At the HSE06 hybrid DFT level, orthorhombic MoHf5 (Cmmm, orthorhombic) shows a conventional cell volume of 257.1 Å³ and a number of formula units Z of 2.
According to MACE-MPA-0 (machine-learned potential), monoclinic Sn5MgTe6 (C2/m, monoclinic) has a volume of the conventional unit cell (24 atoms) of 764.9 Å³.
According to r2SCAN+rVV10, NaBiSe2 (R-3m) has a unit cell volume (hexagonal axes, 12 atoms) of 315.5 Å³.
According to DFT (PBE), otavite (CdCO3) (R-3c) has a unit cell volume (hexagonal axes) of 362.0 Å³, a number of formula units Z of 6 and a volume per atom of 12.07 Å³.
At the MACE-MPA-0+D3(BJ) (machine-learned potential) level, zinc-blende tin monocarbide shows a conventional cell volume of 126.0 Å³, a number of atoms in the cell of 8 and a volume per atom of 15.75 Å³.
According to AM05, Mg3CdTe4 (P-43m) has a unit-cell volume of 272.0 Å³ and a number of formula units Z of 1.
According to HSE06 hybrid DFT, rock-salt magnesium selenide (Fm-3m, cubic) has a cell volume V (8 atoms) of 163.2 Å³.
According to r2SCAN+rVV10, tetragonal MgCu2GeSe4 (I-4, tetragonal) has a volume of the unit cell of 357.4 Å³ and a number of formula units Z of 2.
At the DFT (PBEsol) level, Ca2PdRh3Ge2P2 (C2) shows a conventional cell volume (20 atoms) of 332.5 Å³.
At the r2SCAN meta-GGA level, La2PdN (Cmcm) shows a volume of the unit cell of 350.9 Å³ and a number of formula units Z of 4.
At the DFT (PBEsol) level, W3Nb (P2/m) shows a unit cell volume (Z = 1) of 64.42 Å³.
At the PET-OMat-S (machine-learned potential) level, orthorhombic Lu2S2Te (Immm, orthorhombic) shows a cell volume (Z = 2) of 284.4 Å³.